Calculated properties

## tetragonal AgMn<sub>3</sub>AsTe<sub>2</sub> [P4/nmm, tetragonal]
r2SCAN+rVV10 results
maximum local magnetic moment: 4.17 μB
spontaneous magnetization: 0.00 T
ferromagnetic stabilization energy relative to the lowest competing magnetic order: -379 meV per magnetic atom